Computed values

* Cr3RuAs4 in P2/m: MACE-MPA-0 (machine-learned potential) unit cell volume (8 atoms) 130.9 Å³, volume per atom 16.37 Å³
* BaMn3FeF11 in R3c: r²SCAN unit cell volume (hexagonal axes, 96 atoms) 1379 Å³
* Pt3S4Se2 in C2/m: HSE06+D3(BJ) unit cell volume 323.4 Å³, number of formula units Z 2
* ZrCu2Ga in Fm-3m: GGA-PBEsol conventional cell volume 232.1 Å³, number of formula units Z 4
* tetragonal PbTiO3 in P4mm: r²SCAN cell volume (Z = 1) 67.00 Å³
* Ca3Sc4O9 in R3: SevenNet-0+D3(BJ) (machine-learned potential) conventional cell volume (hexagonal axes) 620.8 Å³, number of formula units Z 3
* SrPbHf2O6 in P4/mmm: GGA-PBEsol unit cell volume 139.0 Å³, number of formula units Z 1
* CdTiSnSe4Br2 in P3m1: r²SCAN+rVV10 cell volume V (Z = 1) 231.1 Å³, volume per atom 25.68 Å³
* LiTlCl4 in C2/m: r²SCAN+rVV10 unit cell volume 285.5 Å³, number of atoms in the cell 12
* LaYGaSn in Amm2: GGA-PBEsol conventional cell volume (8 atoms) 216.3 Å³, volume per atom 27.04 Å³
* rock-salt NaBr in Fm-3m: GGA-PBE conventional cell volume (8 atoms) 220.6 Å³
* Ta8Ge in I4/mmm: HSE unit cell volume 319.4 Å³, number of formula units Z 2, volume per atom 17.75 Å³
* Ag2O in Pnma: PET-OMAD-S (machine-learned potential) unit cell volume (Z = 4) 165.9 Å³, volume per atom 13.83 Å³
* NiCu4Al2 in R3m: EAM (force field) unit cell volume (hexagonal axes, 21 atoms) 275.8 Å³
* CaTa2N4 in Pnma: r²SCAN volume of the conventional unit cell 332.1 Å³, number of atoms in the cell 28, volume per atom 11.86 Å³
* Na2Li2ScNbN4 in Pm: PET-OMat-S (machine-learned potential) unit-cell volume (10 atoms) 121.8 Å³, volume per atom 12.18 Å³
* tetragonal BaO2 in I4/mmm: HSE unit cell volume (6 atoms) 99.27 Å³
* Cu2GaAlS4 in I-4: HSE unit-cell volume 301.0 Å³, number of atoms in the cell 16
* Ni4InSn7 in Amm2: r²SCAN volume of the unit cell (Z = 2) 447.0 Å³
* YScN2 in P4/mmm: GGA-PBE volume of the conventional unit cell (4 atoms) 52.92 Å³
* cubic perovskite RbMgF3 in Pm-3m: r²SCAN0 unit cell volume (Z = 1) 65.70 Å³, volume per atom 13.14 Å³
* Pd2Tl in P6_3/mmc: r²SCAN cell volume 104.9 Å³, number of formula units Z 2
* BaCN2 in R-3c: r²SCAN cell volume (hexagonal axes) 1442 Å³, number of atoms in the cell 72
* Ta5MoB4 in Pmmm: GGA-PBE cell volume 125.7 Å³, number of formula units Z 1
* MgScZr2 in P4mm: r²SCAN unit cell volume 93.35 Å³, number of atoms in the cell 4, volume per atom 23.34 Å³
* Ta2CTe2 in P-3m1: r²SCAN+rVV10 unit cell volume (Z = 1) 98.65 Å³
* TaAl2 in Fm-3m: GGA-PBE cell volume 245.6 Å³, number of formula units Z 4, volume per atom 20.47 Å³
* Sr2CuO3 in Immm: GGA-PBEsol cell volume (Z = 2) 171.3 Å³, volume per atom 14.27 Å³
* WHf2S2Se4 in C2: rVV10 unit cell volume 415.0 Å³, number of formula units Z 2, volume per atom 23.06 Å³
* SnF2 in P41212: GGA-PBE volume of the unit cell (Z = 4) 239.9 Å³, volume per atom 19.99 Å³
* ScCoP in P2_1/m: r²SCAN cell volume V 246.2 Å³, number of atoms in the cell 18, volume per atom 13.68 Å³
* W3MoS8 in P-6m2: LDA cell volume 202.4 Å³, number of formula units Z 1, volume per atom 16.87 Å³